Calculated properties

- Be2Ge2PSbAs2 in Pm, monoclinic, P1 chemical order, 50% hetero-pairs: MACE-MPA-0 (machine-learned potential) bulk modulus 72 GPa
- Ti8O13 in R-3, rhombohedral: r2SCAN+U bulk modulus 162 GPa
- YSeF in Cmcm, orthorhombic: r2SCAN bulk modulus 59 GPa
- CaIn3 in Pm-3m: MACE-MPA-0 (machine-learned potential) bulk modulus 30 GPa
- Li4FeSbO6 in C2, monoclinic: r2SCAN+U bulk modulus 105 GPa
- CaMgMn2O4 in Pmn21, orthorhombic: r2SCAN bulk modulus 110 GPa
- Ag2HgSnTeSe3 in Cm: r2SCAN+rVV10 bulk modulus 39 GPa
- Ta2NbSi6 in C222: r2SCAN bulk modulus 192 GPa
- CeMn4Al8 in I4/mmm, tetragonal: r2SCAN bulk modulus 87 GPa
- C10H10O2S2 in C2/c, monoclinic: r2SCAN+rVV10 bulk modulus 13 GPa
- TiNi3Zn4 in R-3m, rhombohedral: PBEsol bulk modulus 153 GPa
- AlMo5 in Cmmm, orthorhombic: PBEsol bulk modulus 239 GPa
- triclinic CuWO4 in P-1, triclinic: r2SCAN bulk modulus 118 GPa [measured: bulk modulus = 139 GPa]
- Zn(NO3)2 in R-3, rhombohedral: r2SCAN bulk modulus 45 GPa
- ScNb3C4 in Cmmm, orthorhombic: r2SCAN bulk modulus 276 GPa
- MgW4O12 in P1, triclinic: r2SCAN+U bulk modulus 108 GPa
- Ti4ZnN2 in Cmcm, orthorhombic: r2SCAN bulk modulus 193 GPa
- Ti2Co3CuIn2 in Pn-3m, cubic: r2SCAN bulk modulus 142 GPa
- Ca5TiSn4(BO3)10 in P-1, triclinic: r2SCAN bulk modulus 129 GPa
- V3Fe5 in Cmmm, orthorhombic: r2SCAN bulk modulus 143 GPa
- Ti4FeIr3 in I4/mmm: r2SCAN bulk modulus 218 GPa
- Sn2GeSi5 in P3m1: HSE06 bulk modulus 75 GPa
- K2Li2ZrSe4 in C2/m, monoclinic: PET-OMat-S (machine-learned potential) bulk modulus 30 GPa
- Sr3P2 in Ia-3, cubic: r2SCAN+rVV10 bulk modulus 36 GPa
- GeO2 in I4/m, tetragonal: r2SCAN bulk modulus 148 GPa [measured: GeO2 (rutile, P42/mnm): bulk modulus = 257.6 GPa (ultrasonics)]
- YNiZnGe2 in I-4m2, tetragonal: r2SCAN bulk modulus 111 GPa
- Gd2CuO4 in I4/mmm, tetragonal: r2SCAN+U bulk modulus 157 GPa
- BeCdHgSe3 in P3m1: r2SCAN bulk modulus 56 GPa
- Cr2WO6 in Pbcn: r2SCAN+U bulk modulus 191 GPa
- InZrCu4 in F-43m, cubic: HSE06 bulk modulus 124 GPa
- La2YSnN in P4/mmm, tetragonal: r2SCAN+rVV10 bulk modulus 82 GPa
- BaEr2NiO5 in Immm: r2SCAN+U bulk modulus 152 GPa